NiPd₉Cu₂ (P4/mmm, #123) | DFT-r2SCAN | number of 3d electrons per nickel atom in filled states: 8.7 | number of 4d electrons per palladium atom in filled states: 9.3 | number of 3d electrons per copper atom in filled states: 9.8
ZrPdCu₄ (F-43m, #216) | DFT-r2SCAN | number of 4d electrons per zirconium atom in filled states: 3.2 | occupied Zr 4d band center relative to the Fermi level: -2.60 eV | number of 4d electrons per palladium atom in filled states: 9.3 | occupied Pd 4d band center relative to the Fermi level: -3.11 eV | number of 3d electrons per copper atom in filled states: 9.7 | occupied Cu 3d band center relative to the Fermi level: -3.23 eV
ordered Hf₀.₅Zr₀.₅Ni₂ (F-43m, #216) | DFT-r2SCAN | number of 5d electrons per hafnium atom in filled states: 3.1 | occupied Hf 5d band center relative to the Fermi level: -2.80 eV | number of 4d electrons per zirconium atom in filled states: 3.2 | occupied Zr 4d band center relative to the Fermi level: -2.82 eV | number of 3d electrons per nickel atom in filled states: 8.8 | occupied Ni 3d band center relative to the Fermi level: -2.36 eV
MgPt₂Cu (P4/mmm, #123) | DFT-r2SCAN | number of 5d electrons per platinum atom in filled states: 9.3 | occupied Pt 5d band center relative to the Fermi level: -2.97 eV | number of 3d electrons per copper atom in filled states: 9.8 | occupied Cu 3d band center relative to the Fermi level: -2.29 eV
Sr₂GaNbO₆ (I4/m, #87) | DFT-r2SCAN | number of 4s electrons per gallium atom in filled states: 0.5 | VBM-referenced center of mass of the occupied Ga 4s partial DOS: -6.09 eV | number of 4p electrons per gallium atom in filled states: 0.7 | VBM-referenced center of mass of the occupied Ga 4p partial DOS: -3.87 eV | number of 4d electrons per niobium atom in filled states: 2.6 | VBM-referenced center of mass of the occupied Nb 4d partial DOS: -3.58 eV
Mn₂Ni₅As₃ (Cmc2₁, #36) | DFT-r2SCAN | number of 3d electrons per manganese atom in filled states: 5.6 | occupied Mn 3d band center relative to the Fermi level: -3.24 eV | number of 3d electrons per nickel atom in filled states: 8.9 | occupied Ni 3d band center relative to the Fermi level: -2.19 eV | number of 4s electrons per arsenic atom in filled states: 1.6 | occupied As 4s band center relative to the Fermi level: -12.77 eV
C₁₃H₁₀F₂N₂O₃ (P-1, #2) | r2SCAN+rVV10 | number of 2p electrons per carbon atom in filled states: 2.6 | VBM-referenced center of mass of the occupied C 2p partial DOS: -4.71 eV | number of 1s electrons per hydrogen atom in filled states: 0.6 | VBM-referenced center of mass of the occupied H 1s partial DOS: -5.89 eV | number of 2p electrons per oxygen atom in filled states: 4.7 | VBM-referenced center of mass of the occupied O 2p partial DOS: -2.82 eV
SrPb (Cmcm, #63) | DFT-r2SCAN | number of 6s electrons per lead atom in filled states: 1.7 | occupied Pb 6s band center relative to the Fermi level: -8.73 eV | number of 6p electrons per lead atom in filled states: 3.5 | occupied Pb 6p band center relative to the Fermi level: -1.96 eV
Li2B3O4F3 (P212121) | DFT-r2SCAN | number of 2p electrons per boron atom in filled states: 1.0 | VBM-referenced center of mass of the occupied B 2p partial DOS: -4.84 eV | number of 2p electrons per oxygen atom in filled states: 5.0 | VBM-referenced center of mass of the occupied O 2p partial DOS: -2.51 eV | number of 2p electrons per fluorine atom in filled states: 5.6 | VBM-referenced center of mass of the occupied F 2p partial DOS: -3.21 eV
ErCuSn (P6₃/mmc, #194) | DFT-r2SCAN | number of 5p electrons per tin atom in filled states: 3.4 | occupied Sn 5p band center relative to the Fermi level: -2.71 eV
GdYbAgS₃ (C2/m, #12) | DFT-r2SCAN | number of 4d electrons per silver atom in filled states: 9.8 | occupied Ag 4d band center relative to the Fermi level: -5.02 eV | number of 5d electrons per gadolinium atom in filled states: 1.9 | number of 4f electrons per gadolinium atom in filled states: 7.1 | occupied Gd 4f band center relative to the Fermi level: -6.08 eV | number of 5d electrons per ytterbium atom in filled states: 1.5
Ra₂OsH₆ (Fm-3m, #225) | DFT-r2SCAN | number of 5d electrons per osmium atom in filled states: 7.6 | VBM-referenced center of mass of the occupied Os 5d partial DOS: -1.21 eV | number of 1s electrons per hydrogen atom in filled states: 1.4 | VBM-referenced center of mass of the occupied H 1s partial DOS: -3.42 eV
Y₃Al₂Sn₄ (C2/m, #12) | DFT-r2SCAN | number of 5p electrons per tin atom in filled states: 2.9 | occupied Sn 5p band center relative to the Fermi level: -2.77 eV
CsDyMnCl₆ (P312, #149) | r2SCAN+U+rVV10 | number of 5p electrons per cesium atom in filled states: 6.0 | VBM-referenced center of mass of the occupied Cs 5p partial DOS: -6.51 eV | number of 5d electrons per dysprosium atom in filled states: 1.7 | number of 3d electrons per manganese atom in filled states: 5.2 | VBM-referenced center of mass of the occupied Mn 3d partial DOS: -2.53 eV | number of 3p electrons per chlorine atom in filled states: 5.6
LaNi₄Zn (Cmmm, #65) | DFT-r2SCAN | number of 3d electrons per zinc atom in filled states: 9.9 | occupied Zn 3d band center relative to the Fermi level: -7.32 eV
Zr₂ZnGa₃ (Fmmm, #69) | DFT-r2SCAN | number of 4p electrons per gallium atom in filled states: 2.5 | occupied Ga 4p band center relative to the Fermi level: -3.70 eV